Calculated properties

| crystal | space group | functional | remark | mixing energy relative to Sc<sub>3</sub>Ru<sub>2</sub>Tl and Sc<sub>3</sub>Ir<sub>2</sub>Tl in the P4/mmm structure [meV per atom] |
|---|---|---|---|---|
| Tl<sub>2</sub>Ru<sub>3</sub>IrSc<sub>6</sub> | I4mm | vdW-DF | doubtful: it includes the strain energy of another functional's geometry | -13.09 |